DFT results

crystal  symmetry  functional  result
PtSi  P6<sub>3</sub>/mmc, no. 194  DFT-r2SCAN  states at Fermi level with spin-orbit coupling 0.31 per eV per atom; cohesive energy with spin-orbit coupling 5.47 eV/atom
Cu<sub>7</sub>In<sub>8</sub>SnS<sub>16</sub>  I-4, no. 82  r2SCANh  calculated band gap 0.00 eV